Simulation summary

Task: estimate the r2SCAN+rVV10 result for ZnInAsSe (No. 160).
Answer: vibrational free energy (50 K) 26 meV/atom, vibrational free energy (100 K) 21 meV/atom, vibrational free energy (298 K) -37 meV/atom, vibrational free energy (600 K) -186 meV/atom and vibrational free energy (1000 K) -443 meV/atom

Task: estimate the r2SCAN+rVV10 result for BiSiTe3 (P-31m).
Answer: vibrational free energy (50 K) 24 meV/atom, vibrational free energy (100 K) 16 meV/atom, vibrational free energy (200 K) -13 meV/atom, vibrational free energy (298 K) -53 meV/atom, vibrational free energy (600 K) -219 meV/atom and vibrational free energy (1000 K) -498 meV/atom

Task: estimate the r2SCAN result for AlRuO4 (No. 14).
Answer: vibrational free energy (50 K) 81 meV/atom, vibrational free energy (100 K) 81 meV/atom, vibrational free energy (200 K) 76 meV/atom, vibrational free energy (298 K) 65 meV/atom, vibrational free energy (600 K) -1 meV/atom and vibrational free energy (1000 K) -142 meV/atom

Q: What does r2SCAN give for pseudobrookite Sc2TiO5?
A: The vibrational free energy (50 K) is 71 meV/atom, the vibrational free energy (100 K) is 70 meV/atom, the vibrational free energy (200 K) is 64 meV/atom, the vibrational free energy (298 K) is 50 meV/atom, the vibrational free energy (600 K) is -26 meV/atom and the vibrational free energy (1000 K) is -183 meV/atom.

Task: estimate the r2SCAN result for Al3Sn(BO3)4 (No. 155).
Answer: vibrational free energy (50 K) 106 meV/atom, vibrational free energy (100 K) 106 meV/atom, vibrational free energy (200 K) 101 meV/atom, vibrational free energy (298 K) 91 meV/atom, vibrational free energy (600 K) 33 meV/atom and vibrational free energy (1000 K) -95 meV/atom

Q: What does r2SCAN give for Na2PdO3 (C2/m)?
A: The vibrational free energy (50 K) is 63 meV/atom, the vibrational free energy (100 K) is 62 meV/atom, the vibrational free energy (200 K) is 55 meV/atom, the vibrational free energy (298 K) is 40 meV/atom, the vibrational free energy (600 K) is -44 meV/atom and the vibrational free energy (1000 K) is -210 meV/atom.

Task: estimate the r2SCAN+U result for MgVO3 (No. 62).
Answer: vibrational free energy (50 K) 71 meV/atom, vibrational free energy (100 K) 70 meV/atom, vibrational free energy (200 K) 63 meV/atom, vibrational free energy (298 K) 50 meV/atom, vibrational free energy (600 K) -27 meV/atom and vibrational free energy (1000 K) -183 meV/atom

Task: estimate the r2SCAN result for Ca2HoTaO6 (P21/c).
Answer: vibrational free energy (50 K) 59 meV/atom, vibrational free energy (100 K) 58 meV/atom, vibrational free energy (200 K) 47 meV/atom, vibrational free energy (298 K) 29 meV/atom, vibrational free energy (600 K) -65 meV/atom and vibrational free energy (1000 K) -246 meV/atom

Q: What does r2SCAN give for orthorhombic Sc2Mo3O12?
A: The vibrational free energy (50 K) is 71 meV/atom, the vibrational free energy (100 K) is 69 meV/atom, the vibrational free energy (200 K) is 57 meV/atom, the vibrational free energy (298 K) is 38 meV/atom, the vibrational free energy (600 K) is -56 meV/atom and the vibrational free energy (1000 K) is -235 meV/atom.

Q: What does r2SCAN+U+rVV10 give for VOBr (No. 59)?
A: The vibrational free energy (50 K) is 52 meV/atom, the vibrational free energy (100 K) is 49 meV/atom, the vibrational free energy (200 K) is 35 meV/atom, the vibrational free energy (298 K) is 13 meV/atom, the vibrational free energy (600 K) is -94 meV/atom and the vibrational free energy (1000 K) is -292 meV/atom.

Q: What does r2SCAN give for WTeO6 (No. 148)?
A: The vibrational free energy (50 K) is 76 meV/atom, the vibrational free energy (100 K) is 75 meV/atom, the vibrational free energy (200 K) is 68 meV/atom, the vibrational free energy (298 K) is 54 meV/atom, the vibrational free energy (600 K) is -23 meV/atom and the vibrational free energy (1000 K) is -179 meV/atom.

Q: What does r2SCAN give for TbBi2O4Br (No. 123)?
A: The vibrational free energy (50 K) is 46 meV/atom, the vibrational free energy (100 K) is 43 meV/atom, the vibrational free energy (200 K) is 26 meV/atom, the vibrational free energy (298 K) is 1 meV/atom, the vibrational free energy (600 K) is -116 meV/atom and the vibrational free energy (1000 K) is -329 meV/atom.